| crystal | symmetry | functional | volume of the unit cell (Z = 2) [Å³] | volume per atom [Å³] |
|---|---|---|---|---|
| TaRu3 | I4/mmm | OFR2 | 115.5 | 14.44 |